First-principles data

Within r²SCAN+rVV10, Ta3SBr6Cl [P3m1] is found to have an electrons per atom (filled shells, Cl 3p) of 5.4 and a band centre from the valence band top (filled shells, Cl 3p) of -4.51 eV.
Within r²SCAN+U, FeAs2O6 [C2/m] is found to have an electrons per atom (filled shells, O 2p) of 4.9 and a band centre from the valence band top (filled shells, O 2p) of -4.48 eV.
Within DFT-r2SCAN, TaAu3 [Pmmn] is found to have an electrons per atom (filled shells, Ta 5d) of 4.1, a band centre from the Fermi level (filled shells, Ta 5d) of -3.11 eV, an electrons per atom (filled shells, Au 5d) of 9.6 and a band centre from the Fermi level (filled shells, Au 5d) of -5.43 eV.
Au4In3Ga [P2/c] was studied in DFT-r2SCAN, where its electrons per atom (filled shells, Ga 4s) equals 1.4, its band centre from the Fermi level (filled shells, Ga 4s) equals -5.90 eV, its electrons per atom (filled shells, Ga 4p) equals 2.0 and its band centre from the Fermi level (filled shells, Ga 4p) equals -4.02 eV.
BaPu2O4 [Fd-3m] was studied in r²SCAN+U, where its electrons per atom (filled shells, Ba 5p) equals 5.8, its band centre from the valence band top (filled shells, Ba 5p) equals -13.58 eV, its electrons per atom (filled shells, Pu 6d) equals 1.2, its band centre from the valence band top (filled shells, Pu 6d) equals -4.75 eV, its electrons per atom (filled shells, Pu 5f) equals 5.2 and its band centre from the valence band top (filled shells, Pu 5f) equals -1.04 eV.
Within DFT-r2SCAN, K2AgClF6 [P-1] is found to have an electrons per atom (filled shells, F 2p) of 5.6 and a band centre from the valence band top (filled shells, F 2p) of -2.74 eV.
Within DFT-r2SCAN, Sr2Pd3AlGe4 [P-4m2] is found to have an electrons per atom (filled shells, Ge 4p) of 3.1 and a band centre from the Fermi level (filled shells, Ge 4p) of -2.98 eV.
Within DFT-r2SCAN, PbCrSeO6 [C2] is found to have an electrons per atom (filled shells, Pb 6s) of 1.9, a band centre from the valence band top (filled shells, Pb 6s) of -5.57 eV, an electrons per atom (filled shells, Pb 6p) of 0.8, a band centre from the valence band top (filled shells, Pb 6p) of -4.10 eV, an electrons per atom (filled shells, Cr 3d) of 3.9 and a band centre from the valence band top (filled shells, Cr 3d) of -2.95 eV.
Within DFT-r2SCAN, ThOsSi3 [I4mm] is found to have an electrons per atom (filled shells, Si 3p) of 2.6 and a band centre from the Fermi level (filled shells, Si 3p) of -4.05 eV.
TaFe4Ni [F-43m] was studied in DFT-r2SCAN, where its electrons per atom (filled shells, Ta 5d) equals 4.1, its band centre from the Fermi level (filled shells, Ta 5d) equals -2.84 eV, its electrons per atom (filled shells, Fe 3d) equals 6.8, its band centre from the Fermi level (filled shells, Fe 3d) equals -2.68 eV, its electrons per atom (filled shells, Ni 3d) equals 8.8 and its band centre from the Fermi level (filled shells, Ni 3d) equals -2.18 eV.
Within r²SCAN+rVV10, Cs2BaHgBr6 [P21/c] is found to have an electrons per atom (filled shells, Cs 5p) of 6.0, a band centre from the valence band top (filled shells, Cs 5p) of -6.53 eV, an electrons per atom (filled shells, Ba 5p) of 6.0, a band centre from the valence band top (filled shells, Ba 5p) of -11.16 eV, an electrons per atom (filled shells, Hg 5d) of 10 and a band centre from the valence band top (filled shells, Hg 5d) of -5.22 eV.
Within r²SCAN+rVV10, SmAuBi2 [P4/nmm] is found to have an electrons per atom (filled shells, Bi 6p) of 3.4 and a band centre from the Fermi level (filled shells, Bi 6p) of -2.95 eV.